With r2SCAN, we obtain for BaSrAgIn [Amm2] a resistivity–mean free path product along the worst axis of 41.6 ×10⁻¹⁶ Ω m². Calculations on CdGaSSb [R3m] with r²SCAN+rVV10 yield a centroid of the Cd-projected phonon DOS of 94 1/cm, a centroid of the Ga-projected phonon DOS of 175 1/cm, a centroid of the Sb-projected phonon DOS of 132 1/cm and a centroid of the S-projected phonon DOS of 240 1/cm. With r²SCAN+rVV10, we obtain for Im-3m Na(110) on P4132 Mo3Al2C(110) a work of separation W_sep of 1.29 J m-2, a smallest cross-interface atomic separation of 2.48 Å and a ΔΦ (film relative to the substrate) of -1.48 eV. With vdW-DF-cx, we obtain for a nanosheet of ordered W₀.₄Mo₀.₆S₂ [Cm] (1 monolayer) (remark: doubtful: it includes the strain energy of another functional's geometry) a formation enthalpy of -1.00 eV atom⁻¹. With r²SCAN+rVV10, we obtain for C₁₄H₁₂N₂O₄S [P2₁] an electron band mass of 8.50 mₑ. Calculations on a Be-for-B substitution (Be_B) in B₂MgO₅Sr [P2₁/c] (Wyckoff 4e, x = 0.18, y = 0.09, z = 0.43) with HSE06 yield a (2+/+) charge transition level above the VBM of 0.41 eV, a (2+/+) charge transition level below the CBM of 6.21 eV, a (+/0) charge transition level above the VBM of 1.26 eV, a (+/0) charge transition level below the CBM of 5.36 eV, a (0/-) charge transition level above the VBM of 1.44 eV and a (0/-) charge transition level below the CBM of 5.18 eV. With r²SCAN+U, we obtain for Hg2PuF8 [I-4] an occupation n_2p per F atom of 5.6 and a VBM-referenced center of mass of the occupied F 2p partial DOS of -2.72 eV. With HSE06+SOC, we obtain for mercuric sulfide [P6₃/m] a Seebeck coefficient along a at zero doping and T = 600 K of -515 μV/K, a Seebeck coefficient along a at zero doping and T = 900 K of -385 μV/K, a Seebeck coefficient Sc of the undoped material at 600 K of -83 μV/K and a Seebeck coefficient Sc of the undoped material at 900 K of -64 μV/K. Calculations on In on the Zn site (In_Zn) in cubic indium zinc sulfide (at the chemical potential limit most favorable to the defect) with r²SCAN with HSE06 band edges yield a formation energy (charge +1, Fermi level at VBM) of -1.82 eV, a formation energy (charge 0, Fermi level at VBM) of 0.53 eV and a formation energy (charge -1, Fermi level at VBM) of 2.92 eV. With PBEsol, we obtain for neutral Ta on the Ti site (Ta_Ti) in Mo₄TaTi [Cmmm] (36-atom cell, chemical potentials of the pure elements) an energy of formation of 0.02 eV. Calculations on OsAl₂(001)/NaF(100), fit 2 with r²SCAN+rVV10 yield a work of separation W_sep of 0.362 J m-2, a smallest cross-interface atomic separation of 1.90 Å and a potential step due to the interface dipole of 2.60 eV. With PBEsol, we obtain for SrAgZn [P4/nmm] (on the lattice of SrPtZn) an average DOS within approximately ±0.2 eV of the Fermi level of 0.562 states/eV per atom, an unscreened plasma energy averaged over polarisation directions of 4.950 eV, an ab-plane unscreened plasma frequency of 5.601 eV, an ωp ∥ c of 3.281 eV, a direction-averaged resistivity scaling figure of merit (ρ0λ) of 13.96 10⁻¹⁶ Ω m² and a bulk resistivity × MFP, basal plane of 11.28 10⁻¹⁶ Ω m².